Computed values

[MACE-MPA-0 (machine-learned potential)] ScAlTa₂O₈ (P2/m): volume of the conventional unit cell = 136.4 Å³, number of atoms in the cell = 12, volume per atom = 11.37 Å³
[r2SCAN+U+rVV10] CuO (C2/c): volume of the conventional unit cell (24 atoms) = 229.9 Å³
[r2SCAN] CsKHfCl6 (P-43m): volume of the conventional unit cell = 1083 Å³, number of atoms in the cell = 36, volume per atom = 30.08 Å³
[revPBE] TaIrO₄ (Cmmm): volume of the conventional unit cell (12 atoms) = 139.8 Å³
[PET-OMAD-S+D3(BJ) (machine-learned potential)] InGaAl2N4 (Cm): volume of the conventional unit cell (16 atoms) = 186.7 Å³
[PBEsol] Ti₄NiCu (P4/mmm): volume of the conventional unit cell = 86.92 Å³, number of formula units Z = 1
[LDA] MoOCl₄ (I4): volume of the conventional unit cell = 234.0 Å³, number of atoms in the cell = 12, volume per atom = 19.50 Å³
[r2SCAN] Sr3Sc2Si3O12 (Ia-3d): volume of the conventional unit cell = 1976 Å³, number of atoms in the cell = 160